Computed values

Na in Im-3m | DFT-r2SCAN | DOS(E<sub>F</sub>) 0.45 per eV per atom